Calculated properties

Task: estimate the r2SCAN result for CePtGe (Pnma).
Answer: formation energy -1.16 eV per atom

Q: What does r2SCAN give for AgCa2LaSe4 (I4/mmm)?
A: The crystallographic density D$_{x}$ is 5.02 g/cm^3, the formation energy with respect to competing phases is 52 meV per atom and the energy of cohesion is 4.51 eV per atom.

Task: estimate the r2SCAN result for B1 Cu2 La1 S4 (Ama2).
Answer: magnetization M 0.00 μ_B/atom

Task: estimate the r2SCAN result for TlIn3Br4 (Amm2).
Answer: largest principal effective mass of holes 1.19 m₀, splitting between the top two valence bands at the VBM 1.10 eV, closest approach in energy of the next band to the lowest conduction band in the vicinity of the CBM 0.74 eV, minimum splitting between the top two valence bands near the VBM 0.93 eV, abs(E$_{c}$↑ − E$_{c}$↓) 0.00 eV and splitting between the spin-up and spin-down valence band maxima 0.00 eV